DFT results

Formula  Space group  Case  Functional  Remark  Result
β-Si3N4  P6_3/m  pair made of an O-on-N substitution and a P-on-Si substitution  PBE0  some electrons of O_N–P_Si(-4) may be the host's own; O_N–P_Si(-4) may not be converged; the host may rearrange around O_N(-1); some electrons of P_Si(-3) may be the host's own  E_bind for O_N^1- + P_Si^3- → (O_N–P_Si)^4- (energy cost of separating the pair) 1.13 eV
diamond-cubic Ge  -  pair made of In at a substitutional site and a lattice vacancy  DFT (r2SCAN)  -  E_bind for In_Ge^1- + Vac_Ge^0 → (In_Ge–Vac_Ge)^1- (energy cost of separating the pair) 1.34 eV; E_bind for In_Ge^1- + Vac_Ge^1- → (In_Ge–Vac_Ge)^2- (energy cost of separating the pair) 1.16 eV; E_bind for In_Ge^1- + Vac_Ge^2- → (In_Ge–Vac_Ge)^3- (energy cost of separating the pair) 0.95 eV
beta-Ga2O3  C2/m  Ca on Ga's site next to Li on Ga's site  hybrid DFT (HSE06)  -  E_bind for Ca_Ga^1- + Li_Ga^1+ → (Ca_Ga–Li_Ga)^0 (energy cost of separating the pair) 1.56 eV; E_bind for Ca_Ga^1- + Li_Ga^0 → (Ca_Ga–Li_Ga)^1- (energy cost of separating the pair) 0.96 eV; E_bind for Ca_Ga^1- + Li_Ga^1- → (Ca_Ga–Li_Ga)^2- (energy cost of separating the pair) 0.11 eV; E_bind for Ca_Ga^1- + Li_Ga^2- → (Ca_Ga–Li_Ga)^3- (energy cost of separating the pair) -0.88 eV
tungstenite (WS2)  P6_3/mmc  pair made of a Re-on-W substitution and H in an interstitial position  hybrid DFT (HSE06)  the donor level of Re_W is probably too deep  E_bind for Re_W^1+ + H_i^1+ → (Re_W–H_i)^2+ (energy cost of separating the pair) -0.42 eV; E_bind for Re_W^0 + H_i^0 → (Re_W–H_i)^0 (energy cost of separating the pair) 1.19 eV
zinc-blende GaAs  -  pair made of a Te-on-As substitution and an As vacancy  DFT (r2SCAN)  Te_As–v_As can rearrange into a lower defect; v_As can rearrange into a lower defect  E_bind for Te_As^1+ + Vac_As^1+ → (Te_As–Vac_As)^2+ (energy cost of separating the pair) 0.10 eV
ZrHfO4  Pc  pair made of an Al-on-Zr substitution and a W-on-Hf substitution, ordered alloy  PBE0  some electrons of Al_Zr–W_Hf(-4) may be the host's own; some electrons of W_Hf(-3) may be the host's own  E_bind for Al_Zr^1- + W_Hf^3- → (Al_Zr–W_Hf)^4- (energy cost of separating the pair) -0.17 eV
diamond (C)  -  pair made of N at a substitutional site and O at a substitutional site  DFT (r2SCAN)  -  E_bind for N_C^1+ + O_C^0 → (N_C–O_C)^1+ (energy cost of separating the pair) 3.08 eV; E_bind for N_C^0 + O_C^0 → (N_C–O_C)^0 (energy cost of separating the pair) 4.07 eV; E_bind for N_C^0 + O_C^1- → (N_C–O_C)^1- (energy cost of separating the pair) 3.82 eV
diamond cubic Si  Fd-3m  pair made of Ga at a substitutional site and Sb at a substitutional site  DFT (r2SCAN)  -  E_bind for Ga_Si^1- + Sb_Si^1+ → (Ga_Si–Sb_Si)^0 (energy cost of separating the pair) 0.62 eV
alpha-Al2O3  R-3c  pair made of a La-on-Al substitution and a Zr-on-Al substitution  DFT (r2SCAN)  -  E_bind for La_Al^2+ + Zr_Al^1+ → (La_Al–Zr_Al)^3+ (energy cost of separating the pair) -0.34 eV; E_bind for La_Al^1+ + Zr_Al^1+ → (La_Al–Zr_Al)^2+ (energy cost of separating the pair) 0.01 eV; E_bind for La_Al^0 + Zr_Al^1+ → (La_Al–Zr_Al)^1+ (energy cost of separating the pair) 0.36 eV; E_bind for La_Al^0 + Zr_Al^0 → (La_Al–Zr_Al)^0 (energy cost of separating the pair) 0.47 eV; E_bind for La_Al^0 + Zr_Al^1- → (La_Al–Zr_Al)^1- (energy cost of separating the pair) 0.86 eV
A-type La2O3  -  pair made of a Ge-on-La substitution and a N-on-O substitution  PBE0  some electrons of Ge_La–N_O(-4) may be the host's own  E_bind for Ge_La^3- + N_O^1- → (Ge_La–N_O)^4- (energy cost of separating the pair) 0.34 eV
CuAu-I ordered GaInAs2  -  pair made of a Be-on-Ga substitution and a Ga vacancy, ordered alloy  hybrid DFT (HSE06)  Be_Ga–v_Ga can rearrange into a lower defect; v_Ga can rearrange into a lower defect  E_bind for Be_Ga^1- + Vac_Ga^1- → (Be_Ga–Vac_Ga)^2- (energy cost of separating the pair) -0.15 eV; E_bind for Be_Ga^1- + Vac_Ga^2- → (Be_Ga–Vac_Ga)^3- (energy cost of separating the pair) -0.31 eV
4H-SiC  P63mc  F on C's site next to vanadium (V, which isn't a vacancy) on Si's site  hybrid DFT (HSE06)  F_C–V_Si(+4) may not be converged  E_bind for F_C^3+ + V_Si^1+ → (F_C–V_Si)^4+ (energy cost of separating the pair) -0.20 eV
zinc-blende CdTe  F-43m  pair made of a Cl-on-Te substitution and a Te vacancy  hybrid DFT (HSE06)  the host may rearrange around Cl_Te–v_Te(+1)  E_bind for Cl_Te^1+ + Vac_Te^0 → (Cl_Te–Vac_Te)^1+ (energy cost of separating the pair) 0.36 eV
rhombohedral AlLaO3  R-3c  pair made of a Hf-on-Al substitution and a N-on-O substitution  PBE0  -  E_bind for Hf_Al^1+ + N_O^1+ → (Hf_Al–N_O)^2+ (energy cost of separating the pair) 0.02 eV; E_bind for Hf_Al^1+ + N_O^1- → (Hf_Al–N_O)^0 (energy cost of separating the pair) 0.44 eV
zinc-blende SiGe  F-43m  pair made of a C-on-Si substitution and a Si vacancy, ordered alloy  hybrid DFT (HSE06)  C_Si–v_Si(-2) can rearrange into a lower defect; C_Si–v_Si can rearrange into a lower defect; C_Si(0) can rearrange into a lower defect  E_bind for Fermi level at the conduction band minimum (energy cost of separating the pair) 0.17 eV
CaF2  Fm-3m  Y on Ca's site next to interstitial H  PBE0  the host may rearrange around Y_Ca–H_i(-2); the host may rearrange around Y_Ca(-1)  E_bind for Y_Ca^1- + H_i^1- → (Y_Ca–H_i)^2- (energy cost of separating the pair) -0.07 eV